Compound	Symmetry	Theory	Remark	Result
CdSn23O36	P1	rev-vdW-DF2	-	total magnetic moment per formula unit 0.00 μB
Ta4N5	I4/m	r²SCAN	-	total magnetic moment 0.00 μB per formula unit
Nd2Zn2SbAsO2	P2/m	HSE06	4f moments left out	magnetic moment 0.00 μB/formula unit
Mg2EuYNi8	R3m	PBE+U	another spin order may be lower	magnetic moment 5.39 μB per formula unit
FeIr2Zn	P4/mmm	SOGGA	not the ground state	total moment μ_tot 1.61 μB per formula unit
BaAlGe	P213	r²SCAN	-	magnetic moment per formula unit 0.00 μB
C13H9CuN3O3S2	P-1	r2SCAN+rVV10	-	magnetic moment 1.00 μB/formula unit
ZnSi2O5	C2221	r²SCAN	-	magnetic moment per formula unit 0.00 μB
V2Mo3O14	P1	r2SCAN+U	-	net magnetic moment 0.00 μB per formula unit
V2TaNbO8	Pmm2	r²SCAN	another spin order may be lower	magnetic moment 4.00 μB/formula unit
Ra2MgCl6	P21/c	r2SCAN+rVV10	-	net moment 0.00 μB/formula unit
Fe2MoO6	I4122	PBE	-	net moment per formula unit 0.00 μB
PbInSeI	R3m	r2SCAN+rVV10	-	net magnetic moment per f.u. 0.00 μB
LuAgMg2S4	Cmmm	r²SCAN	-	total spin moment 0.00 μB per formula unit
GdThSb2	R-3m	r2SCAN+rVV10	-	total magnetic moment 0.00 μB per formula unit
Ni3CuAl3Si5	R3m	r²SCAN	-	net magnetic moment 0.00 μB per formula unit